First-principles data

r2SCAN run on Am2(CN2)3 (C2/m, No. 12) finished: density of states at the Fermi energy including spin-orbit interaction = 0.35 per eV per atom
r2SCAN run on LaIrAl4Si2 (P4/mmm, No. 123) finished: density of states at the Fermi energy including spin-orbit interaction = 0.28 per eV per atom, E_coh (SOC) = 4.95 eV per atom